| formula | method | remark | Cahill-Pohl minimum thermal conductivity at 300 K [W/(m K)] | Cahill-Pohl minimum thermal conductivity at high temperature [W/(m K)] | longitudinal speed of sound [km/s] | transverse speed of sound [km/s] |
|---|---|---|---|---|---|---|
| amorphous Ge3Te2Se5 | r2SCAN+rVV10 | a learned potential made the glass; its conductivities tend to be high | 0.26 | 0.26 | 2.24 | 1.22 |
| amorphous Hf–La–Zr–O–N (15.3 at.% Hf, 13.8 at.% La, 9.2 at.% Zr, 46.3 at.% O and 15.4 at.% N) | r2SCAN+rVV10 | a learned potential made the glass | 0.81 | 0.88 | 4.70 | 2.39 |
| amorphous Si–Mg–P–O (28.7 at.% Si, 3.4 at.% Mg, 2 at.% P and 65.9 at.% O) | r2SCAN+rVV10 | a learned potential made the glass | 1.0 | 1.2 | 5.62 | 3.36 |
| amorphous Ti30Nb26Ta24Bi20 oxide | r2SCAN+rVV10 | a learned potential made the glass | 0.76 | 0.82 | 4.03 | 2.23 |
| amorphous Zn79In21 oxide | r2SCAN+rVV10 | a learned potential made the glass | 0.92 | 1.0 | 5.08 | 2.42 |
| amorphous La52Al48 oxynitride with 29% N | r2SCAN+rVV10 | a learned potential made the glass | 0.88 | 0.99 | 5.28 | 2.71 |
| amorphous GeSbS (atomic ratio Ge:Sb:S = 23:38:39) | r2SCAN+rVV10 | a learned potential made the glass; its conductivities tend to be high | 0.37 | 0.37 | 2.88 | 1.61 |
| amorphous GeAsSe (atomic ratio Ge:As:Se = 32:28:40) | r2SCAN+rVV10 | a learned potential made the glass; its conductivities tend to be high | 0.34 | 0.35 | 2.70 | 1.50 |
| amorphous AsTeSe (atomic ratio As:Te:Se = 30:56:14) | r2SCAN+rVV10 | a learned potential made the glass; its conductivities tend to be high | 0.24 | 0.24 | 2.17 | 1.15 |
| amorphous Hf39Zr27La26Al8 oxynitride with 42% N | r2SCAN+rVV10 | a learned potential made the glass | 0.84 | 0.92 | 4.77 | 2.49 |
| amorphous Hf51La49 oxide | r2SCAN+rVV10 | a learned potential made the glass | 0.77 | 0.84 | 4.48 | 2.26 |
| amorphous Si–Al–O–N (23.7 at.% Si, 17.1 at.% Al, 31.4 at.% O and 27.8 at.% N) | r2SCAN+rVV10 | a learned potential made the glass | 1.5 | 2.0 | 8.67 | 4.88 |
| amorphous Hf62Al27Zr11 oxide | r2SCAN+rVV10 | a learned potential made the glass | 1.0 | 1.1 | 5.16 | 2.72 |
| amorphous SiC0.176N0.176 (density 2.398 g/cm³) | r2SCAN+rVV10 | a learned potential made the glass | 1.2 | 1.5 | 8.10 | 4.93 |
| amorphous Ge–Ta–O (18.7 at.% Ge, 12.5 at.% Ta and 68.8 at.% O) | r2SCAN+rVV10 | a learned potential made the glass | 0.75 | 0.80 | 3.99 | 2.29 |
| amorphous Te–O–Li–Nb (22.2 at.% Te, 66.7 at.% O, 2.8 at.% Li and 8.3 at.% Nb) | r2SCAN+rVV10 | a learned potential made the glass | 0.61 | 0.64 | 3.29 | 1.88 |